ZrNi3/Ge(111) Schottky junction by r²SCAN with HSE06 band edges (remark: this method failed its lab check) => n-SBH 0.40 eV, p-SBH 0.26 eV
hexagonal Mo2S3Se (P-6m2, no. 187), at 600 K by r²SCAN+rVV10 => phonon frequency below which 50% of the heat is carried 105 1/cm, phonon frequency below which 90% of the heat is carried 164 1/cm
orthorhombic C2H6Br5SeTa (Cmc2_1, no. 36), at 4 GPa by SCAN+rVV10 => volume per atom 16 Å^3/atom
G-type lanthanum pyrosilicate by r²SCAN => rms displacement of La along the a axis at 298 K 0.079 Å, RMS atomic displacement (La, b axis, 298 K) 0.080 Å, √⟨u_c²⟩ of La at 298 K 0.075 Å, rms displacement of Si along the a axis at 298 K 0.075 Å, RMS atomic displacement (Si, b axis, 298 K) 0.075 Å, √⟨u_c²⟩ of Si at 298 K 0.071 Å
C9H10N4O2 (P-1) by r²SCAN+rVV10 => 2p orbital population per N atom (occupied states) 3.1, barycentre of the filled part of the N 2p band referenced to the valence band edge Ev -4.66 eV
monoclinic Na3La2NpTe6 (sodium lanthanum neptunium telluride) (C2/m, no. 12) by r²SCAN+rVV10 => 5s orbital population per Te atom (occupied states) 1.7, barycentre of the filled part of the Te 5s band referenced to the valence band edge Ev -10.30 eV, 5p orbital population per Te atom (occupied states) 4.7, barycentre of the filled part of the Te 5p band referenced to the valence band edge Ev -1.91 eV
orthorhombic CoMgO6Si2 (Pbca, no. 61) by r²SCAN+U => energy above the hull (EAH) 0.0 meV atom⁻¹, calculated density 3.72 g/cm^3
rhombohedral CdZnTe2 (cadmium zinc telluride) (R3m, no. 160), lithium on the cadmium site, in the growth that favours it most by r²SCAN+rVV10 with HSE06 band edges => formation energy (charge 0, Fermi level at VBM) 0.77 eV, formation energy (charge -1, Fermi level at VBM) 0.84 eV